Simulation summary

CdZn₂O₃ (space group #44) by r²SCAN -> volume of the unit cell (12 atoms) 157.2 Å³
ZrSnS₃Se (space group #156) by PBE+D3(BJ) -> volume of the unit cell (6 atoms) 137.7 Å³
NbAg (space group Pmma) by SevenNet-l3i5 (machine-learned potential) -> volume of the unit cell (4 atoms) 70.81 Å³
Na₃VTe₄ (space group #160) by PBEsol -> volume of the unit cell (hexagonal axes, 24 atoms) 703.1 Å³
Pb2NbO4 (space group I4/mmm) by rev-vdW-DF2 -> volume of the unit cell 213.3 Å³, number of atoms in the cell 14
Cs2Hg3S4 (space group Ibam) by r2SCAN+rVV10 -> volume of the unit cell 1045 Å³, number of atoms in the cell 36
TaAlCo4 (space group F-43m) by PBEsol -> volume of the unit cell 281.9 Å³, number of formula units Z 4
CsRbK2I4 (space group P2/m) by SevenNet-l3i5 (machine-learned potential) -> volume of the unit cell 410.5 Å³, number of formula units Z 1
Sc₃SeS₂ (space group #194) by PBEsol -> volume of the unit cell (Z = 2) 214.4 Å³
CsLaP₄O₁₂ (space group #4) by BLYP -> volume of the unit cell 628.9 Å³, number of formula units Z 2
LaPtGaO₆ (space group #149) by OFR2 -> volume of the unit cell 119.0 Å³, number of formula units Z 1, volume per atom 13.22 Å³
Au₂AlGaS₄ (space group #82) by PET-OMAD-S (machine-learned potential) -> volume of the unit cell 330.5 Å³, number of formula units Z 2, volume per atom 20.66 Å³
InScN₂ (space group #187) by SevenNet-l3i5 (machine-learned potential) -> volume of the unit cell 57.32 Å³, number of formula units Z 1, volume per atom 14.33 Å³
Ni₄SiGe₃ (space group #8) by PBEsol -> volume of the unit cell 205.5 Å³, number of formula units Z 2, volume per atom 12.84 Å³
elpasolite Cs₂NaInF₆ by r²SCAN -> volume of the unit cell 701.6 Å³, number of atoms in the cell 40, volume per atom 17.54 Å³
ZrTeS₄ (space group #10) by r2SCAN+D3(BJ) -> volume of the unit cell 142.6 Å³, number of formula units Z 1, volume per atom 23.76 Å³